Calculated properties

RhCsF<sub>4</sub> [P-1] / r2SCAN + spin-orbit coupling / spin splitting of the valence band: 0.00 meV / valence-band spin-splitting strength α<sub>v</sub>: 0.00 eV Å / CB spin splitting: 0.00 meV / SOC-induced spin-splitting parameter α (conduction band): 0.00 eV Å